How well do first-principles methods describe zabuyelite (Li2CO3)?

Density. Calculations give 2.025 g/cm³ with DFT-PBE, 2.1 g/cm³ with optB86b-vdW, 2.09 g/cm³ with PBE0, 2.15 g/cm³ with r²SCAN+D4, 2.108 g/cm³ with DFT-PBEsol, 2.12 g/cm³ with DFT-r2SCAN, 2.09 g/cm³ with rev-vdW-DF2, 2.16 g/cm³ with r²SCAN+rVV10, 2.16 g/cm³ with r²SCAN0, 2.19 g/cm³ with HSE06+D3 and 2.09 g/cm³ with DFT-HSE06. Experiment gives 2.11 g/cm³ (monoclinic).

Lattice thermal conductivity at 300 K. Calculations give 6.44 W/(m K) with Boltzmann equation in r²SCAN, 5.75 W/(m K) with PET-OMAD-S (machine-learned potential), 6.905 W/(m K) with DFT-r2SCAN and 6.97 W/(m K) with Boltzmann equation in the hybrid HSE06, by the Boltzmann equation in HSE06. Experiment gives 1.463 W/(m K) (thermal conductivity, solid).

Static dielectric constant. Calculations give 5.27 with PBE0, 5.26 with HSEsol, 5.76 with revPBE, 5.435 with DFT-PBE, 5.2 with DFT-r2SCAN, 5.28 with r²SCAN+D4, 5.75 with RPBE, 5.48 with PBE+D3, 5.449 with DFT-PBEsol, 5.5 with BLYP, 5.29 with r²SCAN+rVV10, 5.55 with DFT (LDA), 5.28 with DFT-HSE06 and 5.27 with r²SCAN+D3. Experiment gives 4.9 (291 K, at 200 kHz).